Q: What does r²SCAN+U give for α-ferrous sulfate?
A: The elastic constant C44 is 47.4 GPa, the elastic constant C55 is 56.3 GPa and the elastic constant C66 is 36.8 GPa.

Task: estimate the r²SCAN+U result for V₄O₅F₇ [P1].
Answer: elastic constant C11 79.2 GPa, elastic constant C12 16.9 GPa, elastic constant C13 -3.1 GPa, elastic constant C22 129 GPa, elastic constant C23 20.1 GPa and elastic constant C33 66.8 GPa

Q: What does r²SCAN+rVV10 give for ordered Bi₂Te₂.₅Se₀.₅ [C2/m]?
A: The elastic constant C44 is 23.5 GPa, the elastic constant C55 is 15.3 GPa, the elastic constant C66 is 18.0 GPa, the elastic constant C15 is 0.3 GPa, the elastic constant C25 is -8.1 GPa and the elastic constant C35 is -9.1 GPa.

Q: What does r²SCAN give for Al(SeO4)F [C2/c]?
A: The elastic constant C11 is 96.5 GPa, the elastic constant C12 is 61.9 GPa, the elastic constant C13 is 47.1 GPa, the elastic constant C22 is 152 GPa, the elastic constant C23 is 43.7 GPa and the elastic constant C33 is 188 GPa.

Task: estimate the r²SCAN result for Mg₅ZnIn intermetallic [P4/mmm].
Answer: elastic constant C11 75.7 GPa, elastic constant C12 23.7 GPa, elastic constant C13 33.0 GPa, elastic constant C33 58.3 GPa, elastic constant C44 26.1 GPa and elastic constant C66 26.4 GPa

Q: What does r²SCAN give for the magnesium vanadium oxide MgV₃O₉ [C2/c]?
A: The elastic constant C44 is 13.1 GPa, the elastic constant C55 is 22.4 GPa, the elastic constant C66 is 26.3 GPa, the elastic constant C15 is -3.5 GPa, the elastic constant C25 is 8.0 GPa and the elastic constant C35 is -3.1 GPa.

Q: What does r²SCAN give for CrRu₄Al₃ intermetallic [P4/mmm]?
A: The elastic constant C11 is 369 GPa, the elastic constant C12 is 146 GPa, the elastic constant C13 is 159 GPa, the elastic constant C33 is 353 GPa, the elastic constant C44 is 141 GPa and the elastic constant C66 is 144 GPa.

Q: What does r²SCAN give for VRh₆Zn₅ intermetallic [Cmmm]?
A: The elastic constant C44 is 105 GPa, the elastic constant C55 is 106 GPa and the elastic constant C66 is 54.6 GPa.